{"formula": "Al7Ni2Co3Pt2", "sg": "P2/m", "xc": "PBEsol+DMFT", "electronic specific heat coefficient Cel/T [mJ/(mol K²)]": 35.66}
{"formula": "AlTi2W", "sg": "P4_2/mmc", "case": "on the lattice of WMo2Al", "xc": "PBEsol+DMFT", "electronic specific heat coefficient Cel/T [mJ/(mol K²)]": 18.368}
{"formula": "Al2GaPdLa", "case": "(100) slab, about 9 Å thick ({100} on the underlying tetragonal axes), with In for the outermost Al", "xc": "PBEsol+DMFT", "electronic specific heat coefficient Cel/T [mJ/(mol K²)]": 8.415}
{"formula": "Ir9MoV2", "sg": "P4/mmm", "xc": "PBEsol+DMFT", "electronic specific heat coefficient Cel/T [mJ/(mol K²)]": 20.51}